Simulation summary

Q: What does LDA give for H6 In1 Na1 Ru1 [P312]?
A: The calculated smallest direct gap is 1.999 eV.

Task: estimate the r²SCAN result for O6 Pb1 Sr1 Te1 [P312].
Answer: calculated smallest direct gap 2.453 eV

Q: What does WC give for Sr2ZnPbS4 [P2/m]?
A: The calculated smallest direct gap is 2.000 eV.

Task: estimate the AM05 result for I6 In1 Se1 Tl1 [I-4].
Answer: calculated smallest direct gap 1.272 eV

Task: estimate the HISS result for C10H6Ga2F4N4 [C2/m] (+3% uniaxial strain along [001], other dimensions held).
Answer: calculated smallest direct gap 5.514 eV

Q: What does r2SCAN+D3(BJ) give for alpha-Bi2SeO5 (+4.5% biaxial strain in the (001) plane)?
A: The calculated smallest direct gap is 3.631 eV.

Task: estimate the HSE06 result for Lu1 Nb1 O4 [P2/c].
Answer: calculated smallest direct gap 5.222 eV

Q: What does HSE06 give for Hg2 S1 Se3 Zn2 [P-42_1m]?
A: The calculated smallest direct gap is 0.967 eV and the median energy of the optical transitions is 5.591 eV.

Task: estimate the M06 result for Hg3 Se4 Te2 Zn3 [P3m1].
Answer: calculated smallest direct gap 1.219 eV

Q: What does HSE06 give for Cd1 Pb2 Se1 Sn3 Te5 [Cm] (on the lattice of MgPb2Sn3Te5Se)?
A: The calculated smallest direct gap is 1.010 eV.

Q: What does rev-vdW-DF2 give for C3 N1 Sc5 [P6_3mc] (remark: doubtful: the gap is so narrow that the bands may be crossed or inverted)?
A: The calculated smallest direct gap is 0.053 eV.

Q: What does mTASK give for Ba1 Ca3 S4 [Cmmm]?
A: The calculated smallest direct gap is 4.082 eV.

Task: estimate the PBEsol result for Fr2ZrH6 [P-3m1].
Answer: calculated smallest direct gap 0.882 eV

Task: estimate the HSE12s result for a sheet of AsSe2 [C2/m] (2 layers).
Answer: calculated smallest direct gap 1.931 eV

Q: What does GW (G0W0 from HSE06) give for Hf2 In2 O7 [C2/m] (on the lattice of Ga2Hf2O7)?
A: The calculated smallest direct gap is 3.570 eV.

Q: What does LDA give for H1 La1 S1 [P-6m2] (at 12 GPa)?
A: The calculated smallest direct gap is 1.939 eV.

Q: What does HSE12s+SOC give for La2 Na1 O6 Ta1 [P2_1/c] (-2.4% biaxial strain in the (010) plane, other dimensions held)?
A: The calculated smallest direct gap is 6.134 eV, the energy relative to the unstrained cell is 13.13 meV/atom and the mean in-plane stress, positive in tension is -6.836 GPa.

Q: What does rVV10 give for 1T-SnSe2 [P-3m1] (remark: doubtful: the gap is so narrow that the bands may be crossed or inverted)?
A: The calculated smallest direct gap is 0.277 eV.
Experimentally, it has a smallest direct gap of 1.97 eV (CdI2 type, single crystal, 77 K, allowed direct transitions, optical absorption edge).

Q: What does HSE06 give for Mg4 O5 Zn1 [R-3m] (+0.8% biaxial strain in the (0001) plane)?
A: The calculated smallest direct gap is 5.239 eV.

Q: What does HSE12 give for half-Heusler ScPdSb [F-43m] (+0.5% biaxial strain in the (001) plane)?
A: The calculated smallest direct gap is 1.550 eV.

Task: estimate the HSE06 result for Cl6 Li1 Rb2 Tl1 [Fm-3m].
Answer: calculated smallest direct gap 2.919 eV

Task: estimate the HISS result for Ca1 Cl1 O2 Y1(010) [C2/m] (5.9 Å film).
Answer: calculated smallest direct gap 5.340 eV

Q: What does HSE06 give for Sn2Zn2TeSSe2 [P3m1]?
A: The calculated smallest direct gap is 0.381 eV.

Q: What does vdW-DF-C09 give for Au1 B1 Se2 [I-42d]?
A: The calculated smallest direct gap is 0.711 eV.